Ba2Mg2As2O (space group C2/m) by DFT-r2SCAN => field gradient Vzz (Ba) 3.35 ×10²¹ V/m², field gradient's asymmetry (Ba) 0.50, quadrupole coupling size (Ba) 19.1 MHz, highest NQR line (Ba) 9.96 MHz, field gradient Vzz (Mg) -1.40 ×10²¹ V/m², field gradient's asymmetry (Mg) 0.63